{"compound": "Ba20Ru11IrO48", "space_group": "Pm", "method": "r²SCAN shifted to the HSE06 gap", "calculated energy difference ΔE (absorption onset minus band gap) [eV]": 0.21, "direct absorption onset at α = 10 μm⁻¹ [eV]": 2.63, "coefficient of direct absorption for 589 nm light [per μm]": 1.5, "ideal solar conversion efficiency of a 0.5 micron thick PV cell without phonon-assisted absorption [%]": 20.5}
{"compound": "KLuSe2", "space_group": "P-3m1", "method": "GGA-PBEsol", "lowest ω_opt(Γ) (< 0 if imaginary) [cm^-1]": 79.83, "one-third of the trace of the high-frequency dielectric tensor": 5.738, "zero-frequency electronic refractive index (directional average)": 2.395, "double refraction (n_e − n_o)": -0.365}
{"compound": "chalcopyrite CuGaTe2", "method": "r2SCAN meta-GGA", "E_form [eV atom⁻¹]": -0.35, "expt.": "formation enthalpy = -168.2 kJ/mol"}
{"compound": "Ag2Zn2In2TeSe5", "space_group": "P1, No. 1", "method": "GGA-PBEsol", "E_form [eV atom⁻¹]": -0.42}